Calculated properties

Cu(111) on HfSiO4(100) (zircon structure) by r²SCAN+rVV10 -> film–substrate separation 1.92 angstrom
Ni(111) on Mo2N(001) (anti-anatase structure) by r²SCAN+rVV10 -> film–substrate separation 2.10 angstrom
Rh(001)–anatase-structured TiO₂(101) interface by r²SCAN+rVV10 -> film–substrate separation 1.71 angstrom
In(101)–corundum-structured Al₂O₃(0001) interface by r²SCAN+rVV10 -> film–substrate separation 2.44 angstrom
W(110)–InTaO₄(−111) interface by r²SCAN+rVV10 -> film–substrate separation 1.68 angstrom
TiN(001) on Y2Si2O7(111) (thortveitite structure) by r²SCAN+rVV10 -> film–substrate separation 1.87 angstrom
Pt(111)–TaSi₂(11−21) interface by r²SCAN+rVV10 -> film–substrate separation 1.72 angstrom
Ir(111)–ZnWO₄(010) interface by r²SCAN+rVV10 -> film–substrate separation 2.07 angstrom
Zn(0001)–β-gallia-structured Ga₂O₃(010) interface by r²SCAN+rVV10 -> film–substrate separation 2.02 angstrom
Ti(0001)–Hf-ended SrHfO₃(101) interface by r²SCAN+rVV10 -> film–substrate separation 1.32 angstrom
Ir(001)–MoO₃(100) interface by r²SCAN+rVV10 -> film–substrate separation 1.87 angstrom